Al16 Mo1 Ta2 Ti4 W1 (Pm) by r2SCAN (remark: doubtful: the cells may differ in a second way, such as a distortion that only some of them made, so their differences needn't come from the stated change) → conventional cell volume 373.6 Å³, number of formula units Z 1
Pr1 Sn2 (Cmmm) by r2SCAN → unit cell volume (24 atoms) 705.4 Å³
Bi1 Pb4 Th1 (Cmcm) by r²SCAN+rVV10 → unit cell volume (24 atoms) 738.5 Å³
LiBa3Ir2O9 (P63/mmc) by r2SCAN → volume of the conventional unit cell (30 atoms) 414.9 Å³